First-principles data

MoScN3 in Ama2, +4.5% (100) biaxial strain, out-of-plane dimension fixed by MACE-MPA-0 (machine-learned potential) (remark: without LO-TO splitting) => ω_max(Γ) 789 1/cm